SCAN+rVV10 gives AgS4Sb2 (space group R-3m, #166) a density of states within about 0.2 eV of the Fermi level of 0.449 states/eV per atom.
r2SCAN predicts that sodium monosilicide (NaSi) (space group C2/c, #15) has an elastic constant (C11) of 41.4 GPa, an elastic constant (C12) of 12.8 GPa, an elastic constant (C13) of 15.3 GPa, an elastic constant (C22) of 24.9 GPa, an elastic constant (C23) of 20.6 GPa and an elastic constant (C33) of 45.7 GPa.
r2SCAN gives YZr2N3 (space group P-3m1) a shear modulus of 157 GPa, a Young's modulus of 385 GPa, a Poisson ratio of 0.22, a density of 6.79 g/cm³, a hydrostatic bulk modulus of 231 GPa and a universal anisotropy index of 0.10.
r2SCAN gives Ga2Pt2Sr (space group I4/mmm, #139) a nearest neighbours (Pt–Ga) of 2.52 Å and a nearest neighbours (Sr–Ga) of 3.27 Å.
r²SCAN+rVV10 with HSE06 band edges gives a F_Te center in Cd2MgTe3 (space group Cc, #9) (4a site, fractional coordinates 0.38, 0.42, 0.13, growth limit where the defect forms most readily) a formation energy with Fermi level at valence band top (charge +1) of 0.57 eV and a formation energy with Fermi level at valence band top (charge -1) of 3.35 eV.
r²SCAN+rVV10 gives a (101) slab of ordered AgIn0.5Al0.5Se2 (space group I-4, #82) a surface energy of 0.47 J/m².
r2SCAN gives Ag3La2Ni2 (space group C2/m, #12) a shear modulus of 26.0 GPa, a Young's modulus of 70.1 GPa, a Poisson ratio of 0.35, a density of 8.40 g/cm³, a hydrostatic bulk modulus of 76.2 GPa and a universal anisotropy index of 0.46.
r²SCAN+U gives Ca6CdMnO8 (space group P4/mmm, #123) a largest atomic moment of 4.28 μB, a magnetisation of 0.00 T and a lead of parallel spins over the best other order of -20 meV per magnetic atom.
r²SCAN+rVV10 gives La6P3Se2S (space group C2/m) (remark: metallic, and in good metals electrons carry most of the heat) a bulk over shear modulus of 1.76, a longitudinal sound speed of 4.95 km/s, a transverse sound speed of 2.81 km/s, a mean sound speed of 3.13 km/s, a Debye temperature of 309 K and a minimum lattice thermal conductivity of 0.65 W/(m K).
r²SCAN+D3(BJ) predicts that Cl2O2Te (space group P4/mmm, #123) has a volume of 22.5 Å³ per atom.
r2SCAN gives AgCu2RhSc4 (space group R-3m, #166) an elastic constant (C11) of 158 GPa, an elastic constant (C12) of 81.0 GPa, an elastic constant (C13) of 74.8 GPa, an elastic constant (C33) of 164 GPa, an elastic constant (C44) of 33.4 GPa and an elastic constant (C14) of -5.2 GPa.
r²SCAN+rVV10 with HSE06 band edges gives Cl on O's site in C12H6Li2O4 (space group P21/c) (site 4e at 0.08 0.04 0.69) (remark: further charges may be stable) a zero phonon line (hole capture at charge 0) of 1.77 eV, a relaxation energy (hole capture at charge 0) of 0.36 eV, a mean phonon energy (hole capture at charge 0) of 138 meV, a lower bound on the Huang Rhys factor (hole capture at charge 0) of 2.6, a classical barrier to nonradiative capture (hole capture at charge 0) of 1.39 eV and an emission peak if radiative (hole capture at charge 0) of 1.41 eV.
r2SCAN predicts that CuLi2Ni7O11Ti (space group P1, #1) has an energy of formation of -1.56 eV per atom.
r²SCAN+rVV10 predicts that AlLa3Te6 (space group Cmc2_1, #36) has a field gradient Vzz (Al) of 0.86 ×10²¹ V/m², a field gradient's asymmetry (Al) of 0.21, a quadrupole coupling size (Al) of 3.04 MHz and a highest NQR line (Al) of 0.904 MHz.
r²SCAN+U predicts that CaFeLaNiO6 (space group Pc, #7) has a rms displacement at 298 K (O, a) of 0.082 Å, a rms displacement at 298 K (O, b) of 0.087 Å and a rms displacement at 298 K (O, c) of 0.084 Å.
optB88-vdW gives CoB (space group P63/mmc) (on the lattice of IrB) a density of states within about 0.2 eV of the Fermi level of 0.324 states/eV per atom, a mean Fermi velocity of 3.564 10⁵ m/s and a largest spin moment on one atom of 0.000 μB.
r²SCAN+rVV10 gives Cl3Rb2Tl (space group Immm, #71) a volume of 34.0 Å³ per atom.
r2SCAN predicts that IrMg5 (space group C2/m, #12) has an energy of formation of -0.18 eV per atom.
PET-MAD-S 1.6 (machine-learned potential) gives CsF6TlZr (space group P312, #149) (remark: without LO-TO splitting) a top optical phonon of 557 cm⁻¹.
r2SCAN predicts that Ga2SbY (space group P4/mmm, #123) has a reflectance (450 nm) of 69 %, a reflectance (550 nm) of 73 %, a reflectance (633 nm) of 71 % and a reflectance (650 nm) of 71 %.
PET-OMat-S (machine-learned potential) gives ordered Hf1.5Zr0.5ZnN (space group Cm, #8) a shear modulus (Hill average) of 78.43 GPa, a Young's modulus (Hill average) of 196.0 GPa, a highest zone-centre vibration of the computed cell of 523.5 cm⁻¹, an energy of mixing from Hf2ZnN and Zr2ZnN in the R-3m structure of -0.302 meV/atom, a Poisson's ratio (Hill average) of 0.250 and a longitudinal speed of sound in a polycrystal of 4.772 km/s.
r2SCAN gives GdHfN2 (space group R-3m, #166) a mean Bader charge (Gd) of 1.62 e, a mean Bader charge (Hf) of 2.22 e and a mean Bader charge (N) of -1.92 e.
r2SCAN gives AlGaO3 (space group Pna2_1, #33) a largest Pockels coefficient of 0.60 pm/V, a largest n3r of 3.82 pm/V and a largest n3r over the permittivity along the field of 0.29 pm/V.
r2SCAN predicts that Ag4Ga2Zn (space group Immm, #71) has a unscreened plasma energy of free electrons of 7.04 eV, a least unscreened plasma energy over polarisations of 6.84 eV, a lowest plasmon of 10.23 eV, a plasmonic quality −ε1/ε2 at 633 nm of 1.3, a sunlight absorbed by an opaque piece of 21 % and a daylight through a 10 nm film of 23 %.
HSE06, without spin-orbit coupling predicts that brownmillerite-type C2A has a calculated band gap in the photodiode of 5.31 eV.
r²SCAN+rVV10 predicts that C11H14ClNO3S (space group P-1) has an energy above hull of 226 meV/atom, a cohesive energy of 4.62 eV/atom and a density of 1.48 g/cm³.
HSE06 gives maricite-type AgMgO4V an electronic permittivity of 4.01, a refractive index of 2.00, a birefringence of 0.095, a reflectance below the gap of 0.111 and an electronic polarisability of 10.0 Å³ per formula unit.
r2SCAN predicts that ZrSi2 on CdS(0001) has an interface energy of -0.917 J/m².
r2SCAN predicts that TiVCrMn (space group P4mm) has a mean interband ε2 from 800 to 2500 nm of 32.
r²SCAN+rVV10 with HSE06 band edges predicts that a V_Ba center in BaCuScSeTe2 (space group Cmcm, #63) (defect formation energy minimized over growth conditions) has a formation energy with Fermi level at valence band top (charge 0) of 1.41 eV, a formation energy with Fermi level at valence band top (charge -1) of 1.42 eV and a formation energy with Fermi level at valence band top (charge -2) of 1.48 eV.
r²SCAN+U predicts that Cs2Mn(SeO4)2·6H2O (space group P21/c) has an energy above hull of 0.0 meV/atom and a density of 3.03 g/cm³. Measurements on Cs2Mn(SeO4)2·6H2O (P21/c) find a density of 3.008 g/cm³ (single crystal, 293 K).
r²SCAN+rVV10 gives Ce2ClH2I3 (space group P3m1, #156) an energy above hull of 5 meV/atom, a cohesive energy of 3.96 eV/atom, a density of 5.33 g/cm³ and a formation energy with spin-orbit coupling of -1.568 eV/atom.